Hf2Mg3 (space group #166), (11-20) facet, film 9.5 angstroms in thickness
functional: PET-MAD-S 1.6 (machine-learned potential)
surface energy: 1.36 J m-2

AgBaCuSiTe4 (space group #82), (211) facet
functional: r²SCAN
surface energy: 0.29 J m-2

Mg6O8VZn (space group #123), (001) facet
functional: r²SCAN+U
remark: may be polar
surface energy: 1.10 J m-2

Cs3GaSb2 (space group #71), (101) facet
functional: r²SCAN
surface energy: 0.21 J m-2

Pd2Pr3Rh7 (space group #166), (0001) facet
functional: r²SCAN
surface energy: 1.66 J m-2

Br3LiSn (space group #161), (11-23) facet
functional: r²SCAN+rVV10
surface energy: 0.24 J m-2

MgCu2-type SrAl2 (space group Fd-3m), (111) surface, ending in half a plane of Al over Sr
functional: r²SCAN
surface energy: 0.79 J m-2

ditantalum silicide (space group #62), (101) facet
functional: r²SCAN
surface energy: 2.61 J m-2